Calculated properties

| formula | space group | case | method | workfunction [eV] |
|---|---|---|---|---|
| Ni₄NaAs₃(001) surface | P4/mmm | without spin polarization | r2SCAN | 2.9 |